When Y2(CN2)3 [R-3c] is calculated with DFT-r2SCAN, the volume of the conventional unit cell (hexagonal axes, 66 atoms) is 1074 Å³.
When Y3AlHf2N4 [Cm] is calculated with r2SCAN+D3(BJ), the volume of the conventional unit cell (Z = 2) is 306.6 Å³ and the volume per atom is 15.33 Å³.
We ran DFT-HSE06 on CuAu3 [Pmmn] and found that its volume of the conventional unit cell is 130.8 Å³ and its number of formula units Z is 2.
We ran DFT-r2SCAN on GaTaTiC [P-3m1] and found that its volume of the conventional unit cell (8 atoms) is 111.2 Å³.
When In3Nb4Zr2C3 [C2/c] is calculated with DFT-r2SCAN, the volume of the conventional unit cell is 792.5 Å³ and the number of formula units Z is 4.
We ran DFT-r2SCAN on Ti3Si2B2 [P-6m2] and found that its volume of the conventional unit cell (Z = 1) is 86.87 Å³.
We ran r2SCAN+rVV10 on AuHgAgI4 [I-4] and found that its volume of the conventional unit cell is 500.6 Å³ and its number of atoms in the cell is 14.
We ran TPSS on W2TaN3 [R32] and found that its volume of the conventional unit cell (hexagonal axes, Z = 3) is 189.7 Å³.
We ran EAM (force field) on Pt2Co5Fe7 [Cmmm] (remark: doubtful: it relaxed to a cell whose proportions differ from the given one's by over 8%) and found that its volume of the conventional unit cell is 323.9 Å³, its number of atoms in the cell is 28 and its volume per atom is 11.57 Å³.
When Ga4RuCo3 [I4/mmm] is calculated with DFT-PBEsol, the volume of the conventional unit cell is 191.7 Å³ and the number of atoms in the cell is 16.
When CuAg2Co2 [I4mm] is calculated with PET-OMat-S (machine-learned potential), the volume of the conventional unit cell (10 atoms) is 138.8 Å³.
We ran DFT-PBEsol on Fe9Se10 [P-1] (remark: doubtful) and found that its volume of the conventional unit cell (Z = 1) is 346.6 Å³.
When NbVFe2 [P4/mmm] is calculated with DFT-r2SCAN, the volume of the conventional unit cell (Z = 1) is 54.64 Å³.
We ran DFT-PBEsol on TlCaO6I [P312] and found that its volume of the conventional unit cell (Z = 1) is 126.8 Å³.
When K3SeS2 [P-62m] is calculated with r2SCAN+rVV10, the volume of the conventional unit cell is 374.8 Å³ and the number of formula units Z is 2.
When PdPtRb4F12 [R-3m] is calculated with PW91, the volume of the conventional unit cell (hexagonal axes, 54 atoms) is 1018 Å³.
We ran r2SCAN+SOC on ZnSiP2 [P-4m2] and found that its volume of the conventional unit cell is 75.45 Å³ and its number of atoms in the cell is 4.
When VTi4C5 [I4/m] is calculated with DFT-r2SCAN, the volume of the conventional unit cell (Z = 2) is 197.0 Å³.
When SnZnO3 [R32] is calculated with rMS-RPBEl, the volume of the conventional unit cell (hexagonal axes, 30 atoms) is 353.9 Å³ and the volume per atom is 11.80 Å³.
When SeS3 [P1] is calculated with rVV10, the volume of the conventional unit cell is 103.4 Å³ and the number of atoms in the cell is 4.
When Zr2SSe3 [Pm] is calculated with r2SCAN+rVV10, the volume of the conventional unit cell is 150.3 Å³ and the number of formula units Z is 1.
When LaZr5 [P-6m2] is calculated with DFT-r2SCAN, the volume of the conventional unit cell (6 atoms) is 150.6 Å³.
We ran HSEsol on Sn8LiCs4TeI2Cl17 [P1] and found that its volume of the conventional unit cell (Z = 1) is 1102 Å³.
We ran r2SCAN+U on Pu2F5 [C2/c] and found that its volume of the conventional unit cell (28 atoms) is 412.7 Å³.
When ordered In0.4Ga0.6P [Imm2] is calculated with MACE-MPA-0+D3(BJ) (machine-learned potential), the volume of the conventional unit cell is 449.1 Å³ and the number of atoms in the cell is 20.
We ran DFT-PBEsol on VTaNb4C2N4 [Cm] and found that its volume of the conventional unit cell is 251.8 Å³, its number of formula units Z is 2 and its volume per atom is 10.49 Å³.
When Pb5Se5Te [C2/m] is calculated with DFT-r2SCAN, the volume of the conventional unit cell is 689.2 Å³, the number of atoms in the cell is 22 and the volume per atom is 31.33 Å³.
We ran rev-vdW-DF2 on SrAu2Sn2 [I4/mmm] and found that its volume of the conventional unit cell is 263.2 Å³ and its number of atoms in the cell is 10.
When TbB2 [P6/mmm] is calculated with r2SCAN+D3, the volume of the conventional unit cell is 36.42 Å³, the number of formula units Z is 1 and the volume per atom is 12.14 Å³.
We ran DFT-r2SCAN on Al7Sc8CuF48 [P-1] and found that its volume of the conventional unit cell is 846.1 Å³, its number of atoms in the cell is 64 and its volume per atom is 13.22 Å³.
When CdAt2 [R-3m] is calculated with PET-MAD-S 1.6+D3(BJ) (machine-learned potential), the volume of the conventional unit cell (hexagonal axes) is 675.7 Å³, the number of formula units Z is 6 and the volume per atom is 37.54 Å³.
We ran DFT-r2SCAN on tetragonal WBaO4 and found that its volume of the conventional unit cell is 404.6 Å³ and its number of formula units Z is 4.